{"compound": "intermetallic MnSnNi6", "space_group": "P4/mmm", "method": "r2SCAN meta-GGA", "volume of the unit cell (Z = 2) [Å³]": 190.4}
{"compound": "intermetallic BaMgAg", "space_group": "P4/nmm", "method": "r2SCAN meta-GGA", "volume of the unit cell (Z = 2) [Å³]": 191.2}
{"compound": "Ba3Au(PF6)8", "space_group": "Fmm2", "method": "r2SCAN meta-GGA", "volume of the unit cell [Å³]": 3502, "number of atoms in the cell": 240}
{"compound": "lanthanum copper antimonide (LaCu3Sb2)", "space_group": "P-3m1", "method": "GGA-PBEsol", "volume of the unit cell (Z = 1) [Å³]": 117.5}